* PtSeS (P3m1), conduction-band electrons: r2SCAN+SOC (remark: The undoped crystal's own electrons and holes change the coefficient by 10 μV/K or more up to 10¹⁸ per cm³ at 300 K, up to 10¹⁹ at 600 K and up to 10²⁰ at 900 K, and the second set's often at heavier doping and lower temperature too. Those values hang on the gap, and on giving electrons and holes the same relaxation time. r2SCAN usually makes a gap too narrow. HSE06 gives these bands a gap of 0.58 eV) max. power factor/τ (Seebeck magnitude ≥ 100 μV/K, T = 300 K) 40 ×10¹⁰ W/(m K² s)